Task: estimate the r2SCAN result for YFeCoP2 in I-4m2.
Answer: unit cell volume (Z = 2) 139.1 Å³

Q: What does r2SCAN give for Ba2Pd6SiP in R-3m?
A: The unit cell volume (hexagonal axes, Z = 3) is 617.1 Å³.

Task: estimate the r2SCAN result for tetragonal Ti₂FePt in P4/mmm, tetragonal.
Answer: unit cell volume 58.48 Å³, number of atoms in the cell 4 and volume per atom 14.62 Å³

Q: What does PBE give for orthorhombic GeS in Pnma?
A: The unit cell volume (Z = 4) is 176.7 Å³.

Q: What does vdW-DF-C09 give for cubic SrCd₃O₄ in Pm3̄m, cubic?
A: The unit cell volume (Z = 1) is 112.0 Å³ and the volume per atom is 14.00 Å³.

Q: What does r2SCAN+rVV10 give for trigonal CoGa₂VTe₆ in P3̄m1, trigonal?
A: The unit cell volume (10 atoms) is 271.4 Å³.

Q: What does r2SCAN give for orthorhombic TiRuBi₂O₈ in Amm2, orthorhombic?
A: The unit cell volume (24 atoms) is 313.1 Å³.

Task: estimate the r2SCAN result for tetragonal OsBeGe in P4/nmm, tetragonal.
Answer: unit cell volume (6 atoms) 75.42 Å³

Q: What does PET-OMAD-S (machine-learned potential) give for tetragonal Pd₆TlSb in P4/mmm, tetragonal?
A: The unit cell volume is 127.4 Å³, the number of formula units Z is 1 and the volume per atom is 15.92 Å³.

Q: What does HSE06 give for PbAu2SiSe4 in I222?
A: The unit cell volume (Z = 2) is 454.5 Å³.

Q: What does LDA give for rhombohedral SrLaNS in R3m, rhombohedral?
A: The unit cell volume (hexagonal axes) is 255.2 Å³ and the number of formula units Z is 3.

Q: What does r2SCAN+rVV10 give for tetragonal silver hexafluorotantalate in P4₂/mcm, tetragonal?
A: The unit cell volume (16 atoms) is 228.8 Å³ and the volume per atom is 14.30 Å³.

Q: What does PBEsol give for tetragonal bismuth niobate in P4̄m2, tetragonal?
A: The unit cell volume is 73.62 Å³, the number of formula units Z is 1 and the volume per atom is 12.27 Å³.

Q: What does PBEsol give for monoclinic GeSnO₄ in C2, monoclinic?
A: The unit cell volume is 446.7 Å³ and the number of atoms in the cell is 24.

Task: estimate the WC result for tetragonal BaCa₃F₄Cl₄ in I4mm, tetragonal.
Answer: unit cell volume 445.0 Å³, number of atoms in the cell 24 and volume per atom 18.54 Å³

Task: estimate the HSE06 result for rhombohedral In₃Al₂P₃Sb₂ in R3m, rhombohedral.
Answer: unit cell volume (hexagonal axes) 810.1 Å³ and number of formula units Z 3

Task: estimate the r2SCAN result for alpha-manganese molybdate.
Answer: unit cell volume (Z = 8) 678.7 Å³ and volume per atom 14.14 Å³

Task: estimate the TPSS result for indium phosphide.
Answer: unit cell volume (8 atoms) 210.7 Å³ and volume per atom 26.34 Å³

Q: What does HSE06+D3 give for orthorhombic (CH₃NH₃)₂HgCl₄ in Cmce, orthorhombic?
A: The unit cell volume is 1094 Å³ and the number of atoms in the cell is 84.

Q: What does PBEsol give for MnP-type ruthenium arsenide?
A: The unit cell volume is 119.3 Å³ and the number of formula units Z is 4.

Q: What does rVV10 give for tetragonal Sn₅S₄Te in I4/m, tetragonal?
A: The unit cell volume (20 atoms) is 547.1 Å³.

Q: What does LDA give for monoclinic TaB₃ in C2/m, monoclinic?
A: The unit cell volume is 152.3 Å³, the number of atoms in the cell is 16 and the volume per atom is 9.519 Å³.

Task: estimate the PBE+D3 result for rhombohedral In₃Al₂As₄P in R3m, rhombohedral.
Answer: unit cell volume (hexagonal axes) 781.0 Å³ and number of atoms in the cell 30

Q: What does PBEsol give for Ba3CrO5 in P4/mmm?
A: The unit cell volume is 140.6 Å³ and the number of atoms in the cell is 9.

Q: What does r2SCAN give for hexagonal NaUO₂(BO₃) in P6₃/mmc, hexagonal?
A: The unit cell volume is 193.6 Å³, the number of atoms in the cell is 16 and the volume per atom is 12.10 Å³.

Task: estimate the MS0 result for cubic Zn₂Ge in Fm3̄m, cubic.
Answer: unit cell volume (Z = 4) 210.0 Å³

Q: What does r2SCAN+rVV10 give for CdGaAsS in Pca21?
A: The unit cell volume (Z = 4) is 377.8 Å³.

Task: estimate the r2SCAN result for orthorhombic HfIrH₃ in Cmcm, orthorhombic.
Answer: unit cell volume (20 atoms) 174.8 Å³

Task: estimate the r2SCAN result for Zn2GeS4 in I-42m.
Answer: unit cell volume (Z = 2) 297.4 Å³

Task: estimate the r2SCAN+SOC result for Zr4SbC2As in P-6m2.
Answer: unit cell volume (Z = 1) 138.0 Å³

Q: What does r2SCAN+U give for monoclinic Ra₄Ag₂O₇ in P2₁/c, monoclinic?
A: The unit cell volume is 481.0 Å³, the number of formula units Z is 2 and the volume per atom is 18.50 Å³.

Q: What does PET-OMAD-S+D3(BJ) (machine-learned potential) give for tetragonal lutetium oxyiodide in P4/nmm, tetragonal?
A: The unit cell volume is 122.8 Å³ and the number of atoms in the cell is 6.